Task: estimate the PET-OMat-S+D3(BJ) (machine-learned potential) result for a (001)-oriented surface of arsenopyrite-type rhodium diantimonide (6.0 Å thick).
Answer: surface energy 1.0 J/m²

Q: What does DFT (r2SCAN) give for Mn2Co2GaAl3 [C2/m]?
A: The net moment is 0.0 μB per atom.